Calculated properties

WSeS [P-3m1, no. 164], P in an interstitial position by the study of a defect in HSE06 (with r2SCAN+rVV10's lattice and size correction) → defect's donor level by HSE06, below the conduction-band bottom 1.37 eV, defect's acceptor level by HSE06, above the valence-band top 0.36 eV, defect's deepest level by HSE06, from the nearer band edge 0.36 eV
CdInPS [R3m], Cr on Cd's site by the study of a defect in HSE06 (with r2SCAN+rVV10's lattice and size correction) → defect's donor level by HSE06, below the conduction-band bottom 1.33 eV, defect's deepest level by HSE06, from the nearer band edge 0.24 eV
InSiTe3 [P-31m, no. 162], substitutional Ga impurity at the Te site by the study of a defect in HSE06 (with r2SCAN+rVV10's lattice and size correction) → defect's donor level by HSE06, below the conduction-band bottom 0.29 eV, defect's acceptor level by HSE06, above the valence-band top 0.73 eV, defect's deepest level by HSE06, from the nearer band edge 0.29 eV
Rb2ZnSiTe4 [I-42m, no. 121], Te vacancy by the study of a defect in HSE06 (with r2SCAN's lattice and size correction) → defect's donor level by HSE06, below the conduction-band bottom 1.07 eV, distance of the anion vacancy's deepest level from a band edge, by HSE06 0.89 eV
TlScZrSe5 [Cmcm, no. 63], Zr-on-Sc antisite defect by a hydrogen-like model (on r2SCAN+rVV10's band mass) (remark: a hydrogen-like estimate) → defect's donor level by HSE06, below the conduction-band bottom 0.03 eV, defect's deepest level by HSE06, from the nearer band edge 0.03 eV
stannite Cu2HgSnS4, H in an interstitial position by a hydrogen-like model (on r2SCAN's band mass) (remark: a hydrogen-like estimate) → defect's donor level by HSE06, below the conduction-band bottom 0.00 eV, defect's deepest level by HSE06, from the nearer band edge 0.00 eV